Crystal; Space group; Method; Result
CsRb2MnO4; #121; r²SCAN+U; "cell volume V 344.3 Å³; number of atoms in the cell 16"
BaSrHgSb2; Cmc21; r²SCAN; cell volume V (20 atoms) 711.1 Å³
CaNi2Si2; #139; LDA; "cell volume V 145.1 Å³; number of formula units Z 2; volume per atom 14.51 Å³"
K2CdF2Cl2; #123; LDA; "cell volume V 157.5 Å³; number of formula units Z 1"